First-principles data

Formula; Symmetry; Case; Theory; Remark; Result
ZnAu2Hf; #225; -; r²SCAN; -; formation energy from the elements -0.46 eV per atom
terbium phosphate (TbPO4); #14; -; HSE06; 4f levels left out; theoretical E_gap 7.77 eV
AlPd2Zr2Sb; #122; Sb-121 Moessbauer spectrometry; r²SCAN; -; "chemical isomer shift of antimony with respect to InSb 2.11 mm/s; e²qQ for Sb -0.70 mm/s; main component Vzz of the EFG tensor at Sb 1.60 ×10²¹ V/m²; η of the EFG at Sb 0.00"
LaSrON; #160; -; r²SCAN; -; "average phonon frequency of the Sr atoms 135 cm^-1; average phonon frequency of the La atoms 130 cm^-1; average phonon frequency of the O atoms 256 cm^-1; average phonon frequency of the N atoms 343 cm^-1"